DFT results

Compound  Space group  System  Functional  Remark  Result
Co2GaAl  Fm-3m  double counting: fixed, bands: pbesol, kelvin: 600  PBEsol+DMFT at 600 K with a fixed double counting, paramagnetic  -  PM-state E_gap (DMFT) 0.0 eV; ratio of the DMFT effective mass to the band mass 1.48; Sommerfeld coefficient γ per formula unit from DMFT 5.6 mJ/(mol K²); largest long-lived local moment along one axis in paramagnetic DMFT 0.19 Bohr magnetons; largest DMFT instantaneous on-site magnetic moment (z component) 1.35 Bohr magnetons
LaNiBi2  P4/nmm, #129  on the lattice of LaPdBi2  r²SCAN  without LO-TO splitting  highest-frequency Γ mode without LO–TO splitting 144 1/cm
Ti3In  P4/mmm, #123  -  r2SCAN+SOC  -  volume per atom 18.1 A^3/atom
CaWO4(001)/triclinic HfZrO4(001) [baddeleyite (001)] interface  -  -  r2SCAN+rVV10 with HSE06 band edges  -  VBM of CaWO4 relative to HfZrO4 -0.603 eV; CBM of CaWO4 relative to HfZrO4 -0.391 eV
ScCo6Si6  P6/mmm, #191  -  r²SCAN  -  plasma frequency ωp 3.71 eV; Fermi velocity vF (rms) 4.68 ×10⁵ m/s; ρ0λ product 17.7 ×10⁻¹⁶ Ω m²; lowest plasma frequency ωp 2.03 eV; largest principal value of ωp 5.74 eV; resistivity × MFP along the best axis 7.61 ×10⁻¹⁶ Ω m²
Ba2ScAlTe5  Cmc21, #36  at 300 K  r2SCAN+rVV10  -  median MFP of heat-carrying phonons 19 nm; median group velocity of heat-carrying phonons 1.5 km/s; median lifetime of heat-carrying phonons 11 ps
GaBP2  P-4m2, #115  -  PBEsol  -  ΔEf -0.20 eV atom⁻¹
MgNi4O8  R-3m  -  harmonic phonons in HSE06 (as a correction to r2SCAN's, with PBEsol+U's Born charges)  -  mean phonon wavenumber at the HSE06 level 453 1/cm; harmonic ZPVE at the HSE06 level 84.3 meV atom⁻¹; wavenumber of the softest cell-doubling phonon with the HSE06 hybrid functional (negative when imaginary) 65 1/cm; maximum phonon frequency (HSE06) 709 1/cm; HSE06-calculated single-axis √⟨u²⟩ of O at T = 0 K 0.0489 Å; average force constant of oxygen (HSE06) 274 N/m
Sc6Ni2N  P21/c, #14  -  r²SCAN  -  plasma frequency ωp 1.87 eV; Fermi velocity vF (rms) 1.47 ×10⁵ m/s; ρ0λ product 22.2 ×10⁻¹⁶ Ω m²; lowest plasma frequency ωp 1.53 eV; largest principal value of ωp 2.24 eV; resistivity × MFP along the best axis 15.4 ×10⁻¹⁶ Ω m²
TiAgZn2  Fm-3m, #225  -  r²SCAN  -  orbital-resolved DOS at EF for Ti 3d (eV⁻¹ per Ti atom) 1.16; orbital-resolved DOS at EF for Ag 4d (eV⁻¹ per Ag atom) 0.046; orbital-resolved DOS at EF for Zn 3d (eV⁻¹ per Zn atom) 0.013
Ti2MoAu  Fm-3m, #225  -  MACE-MPA-0 (machine-learned potential)  without LO-TO splitting  highest-frequency Γ mode without LO–TO splitting 239 1/cm
Li5Fe3O2F10  P1  -  r2SCAN+U  -  magnetic polarization J 0.29 T
CaMg2BiAs  P3m1, #156  -  r2SCAN+rVV10  -  1D u_rms(Ca) at 0 K 0.056 Å; 1D u_rms(Mg) at 0 K 0.060 Å; 1D u_rms(Bi) at 0 K 0.035 Å; 1D u_rms(As) at 0 K 0.044 Å
MgCr(CO3)2  P-1  -  HSE06+D3  -  calculated E_gap 3.82 eV
Ta2Ni3Ru3  Pmmm  -  r²SCAN  -  B0 267 GPa
CoTe2O5  Pnma  -  HSE06  -  largest absolute integrated magnetization in any Co atomic sphere 2.61 Bohr magnetons
BaVF5  C2/c, #15  -  r2SCAN+U  -  average net Bader charge per Ba atom 1.76 e; average net Bader charge per V atom 2.13 e; average net Bader charge per F atom -0.78 e
Hg3ZnS2Te2  Pmm2, #25  +1.2% biaxial strain in the (001) plane  r²SCAN  -  a 4.359 Å; lattice parameter b 4.421 Å; c-axis lattice parameter 12.01 Å; crystallographic density Dx 7.081 g cm⁻³; average nearest-neighbor distance 2.618 Å; shortest S–neighbor distance in the first coordination shell 2.444 Å
Sr7Sn(BO3)6  R-3, #148  mobile electrons  HSE06+SOC  -  Seebeck coefficient S at T = 900 K and doping concentration 1e+18 cm⁻³ -574 uV/K; Seebeck coefficient S at T = 900 K and doping concentration 1e+19 cm⁻³ -376 uV/K; Seebeck coefficient S at T = 900 K and doping concentration 1e+20 cm⁻³ -188 uV/K; Seebeck coefficient S at T = 900 K and doping concentration 1e+21 cm⁻³ -39 uV/K
Ba5MgAg4  P4/mmm, #123  -  r²SCAN  -  volume per atom 35.5 A^3/atom
Rb2CuCl4·2H2O  P42/mnm, #136  -  HSE06  -  largest absolute integrated magnetization in any Cu atomic sphere 0.74 Bohr magnetons
Ba6RhI3Br2  C2/m, #12  -  r2SCAN+rVV10  -  total magnetic moment per atom 0.00 μ_B/atom
silver sulfite  P21/c, #14  substitutional F on the O site (F_{O}), site 4e at 0.35 0.22 0.78, in the growth that favours it most  r2SCAN with HSE06 band edges  -  defect formation enthalpy with the Fermi energy at midgap 1.20 eV
La2Ni4AgSb3  P-4m2, #115  -  r²SCAN  -  lanthanum electric field gradient (Vzz) -0.87 ×10²¹ V/m²; η of the EFG at La 0.87; modulus of the lanthanum nuclear quadrupole coupling e²Qq/h 4.36 MHz; La NQR frequency ν_NQR (highest line) 0.858 MHz; silver electric field gradient (Vzz) 6.69 ×10²¹ V/m²; η of the EFG at Ag 0.00
BiGaO3  Pmc21, #26  -  PBEsol  -  B0 101 GPa
Tl3PaV2Te6  C2/m  -  r2SCAN+rVV10  -  hull distance 0.0 meV atom⁻¹; atomisation energy per atom 3.87 eV atom⁻¹; crystallographic density Dx 7.74 g cm⁻³; formation energy with SOC -0.612 eV atom⁻¹
Na2AgBi3ZrS8  C2/m  -  HSE06  -  average distance between Ag and its 6 nearest neighbours 2.862 Å; average distance between Na and its 6 nearest neighbours 2.885 Å
IrSbTe  P213  -  r²SCAN  -  maximum Pockels coefficient r_max 0.50 pm/V; maximum electro-optic figure of merit n³r 37.5 pm/V; max. EO figure of merit n³r/εr (εr parallel to the field) 1.61 pm/V; n 4.221
Ti2Ni2Ga  P4/mbm  -  r²SCAN  -  interband ε2 at 0.5 eV 43; interband ε2 at 0.75 eV 37; interband ε2 at 1 eV 44; interband ε2 at 1.25 eV 36; interband ε2 at 1.5 eV 25; interband ε2 at 2 eV 31
C13H16N2O5  P-1, #2  -  r2SCAN+rVV10  -  electron effective mass at 7° from the a axis 25 m_e
Li2Sr2Al(PO4)3  P21/c, #14  -  HSE06  -  calculated E_gap 7.42 eV
Li2PtAu5  I4/mmm  -  r²SCAN  -  unscreened plasma energy of the conduction electrons 6.04 eV; LSPR quality factor −ε′/ε″ (λ = 633 nm) 0.76; αs (opaque sample) 30 %; luminous transmittance T_lum for a 10 nm thin film 31 %; spectral width of the hyperbolic regime 0.00 eV; average interband ε₂ between 800 and 2500 nm 40